{"formula": "MgNi2P", "sg": "Pnma", "xc": "r2SCAN", "net magnetic moment μ [Bohr magnetons per atom]": 0.0}